Formula, Symmetry, Functional, Remark, top zone-centre optical mode [cm^-1]
CdSiN₂, R3̄m, DFT-r2SCAN, without LO-TO splitting, 1246